amorphous SiBCH (atomic ratio Si:B:C:H = 12:64:8:16, density 2.343 g/cm³) | r2SCAN with HSE06's shift (remark: a learned potential made the glass; this method failed a lab check: refractive index) | refractive index (633 nm) 3.301